Calculated properties

When Pd3In2Sb [Cmcm] is calculated with r²SCAN, the colour parameter L* is 81, the CIELAB a* is 1, the CIE 1976 b* coordinate is 3 and the C*ab is 3.
When RhBi2CaO6 [P2_1/c, monoclinic] is calculated with r²SCAN, the magnitude of CQ(Bi) is 211 MHz, the highest pure quadrupole resonance frequency of bismuth is 32.7 MHz, the principal component of the electric field gradient at the rhodium site is -5.89 ×10²¹ V/m² and the EFG asymmetry parameter η at the Rh site is 0.39.
We ran r²SCAN on Co56Fe22Nb17B5 metallic glass (remark: a learned potential made the glass) and found that its dens. is 8.49 g/cm³.
We ran r²SCAN on HfBiNd2O4 [P4/mmm, tetragonal] and found that its variation of reflectance R with polarisation at 633 nm is 36 points and its CIELAB a* − b* is 38.
We ran r²SCAN on ZnRuHf6 [I4/mmm, tetragonal] and found that its interband imaginary permittivity ε″ at 3 eV is 13 and its interband imaginary permittivity ε″ at 5 eV is 8.8.
When NiCo5PdPt5 [Cm, monoclinic] is calculated with r²SCAN (remark: doubtful: the cells may be in different spin or electronic states, so their differences needn't come from the stated change), the V/N is 13 Å3/atom.
We ran r2SCAN with HSE06 band edges on the F_{O} defect in Föppl-structure Li2O2 (Δμ from equilibrium with the host's decomposition products) (remark: further charges may be stable) and found that its formation energy E_f of the defect with charge 0 for a Fermi level at the top of the valence band is 1.17 eV and its formation energy E_f of the defect with charge -1 for a Fermi level at the top of the valence band is 2.76 eV.
We ran r²SCAN on SmBS3 [Pna2_1, orthorhombic] (calculated at 600 K) and found that its a-axis lattice thermal conductivity of a single 100 nm grain is 0.74 W/(m K), its single-grain lattice thermal conductivity κl (b axis, 100 nm grain) is 0.72 W/(m K) and its lattice thermal conductivity along the c axis within a single 100 nm grain is 0.93 W/(m K).
When GaAl4N3O3 [Pmm2, orthorhombic] is calculated with GGA-PBEsol (remark: doubtful), the direction-averaged hole mass mh (harmonic mean) is 2.381 m_e.
When the Mössbauer hyperfine parameters of 119Sn in Sn2La5NTe [P4/mmm, tetragonal] is calculated with r2SCAN+rVV10, the Sn IS vs. CaSnO3 or SnO2 is 1.84 mm/s, the ΔEQ(Sn) is 0.01 mm/s, the principal component of the electric field gradient at the tin site is -0.14 ×10²¹ V/m² and the EFG asymmetry parameter η at the Sn site is 0.00.
We ran r²SCAN on In2AgCa3 [Cmmm, orthorhombic] and found that its N_3d(EF) of Ca in states/(eV·Ca atom) is 0.42, its N_4d(EF) of Ag in states/(eV·Ag atom) is 0.026, its N_5s(EF) of In in states/(eV·In atom) is 0.045 and its N_5p(EF) of In in states/(eV·In atom) is 0.56.
When amorphous 43.8HfO2–21.9La2O3–18.8Al2O3–15.6Ta2O5 (mol%) is calculated with r2SCAN+rVV10 (remark: a learned potential made the glass), the mass density ρm is 6.956 g/cm³, the elastic modulus is 105.589 GPa, the average cation coordination number is 6.000, the average bond length d_avg is 2.163 Å and the formation energy E_f is -3.502 eV/atom.
We ran r2SCAN with spin–orbit coupling on n-type conduction in zinc blende Ge0.5Si0.5 [F-43m, cubic] (remark: The undoped crystal's own electrons and holes change the coefficient by 10 μV/K or more up to 10¹⁹ per cm³ at 900 K, and the second set's often at heavier doping and lower temperature too. Those values hang on the gap, and on giving electrons and holes the same relaxation time. r2SCAN usually makes a gap too narrow. HSE06 gives these bands a gap of 1.04 eV) and found that its highest power factor normalised by the relaxation time at 600 K with a Seebeck coefficient of magnitude no less than 100 microvolts per K is 45 ×10¹⁰ W/(m K² s).
We ran r²SCAN on BeZn3S4 [I-42m, tetragonal] and found that its averaged LO-phonon energy ELO is 47 meV.
When AlGa8Zn6 [P-31m, trigonal] is calculated with r²SCAN, the interband imaginary permittivity ε″ at 3 eV is 8.7 and the interband imaginary permittivity ε″ at 5 eV is 1.8.
When the Se_{Cu} defect in MoCuO4-III [P-1, triclinic] (1/4 substitution) is calculated with GGA-PBEsol (remark: not the ground state), the DOS near EF (about ±0.4 eV) is 0.260 states/eV per atom, the spin polarisation near the Fermi level is -43.65 %, the cell spin magnetic moment is 1 μB and the highest spin magnetic moment among all atomic sites is 0.373 μB.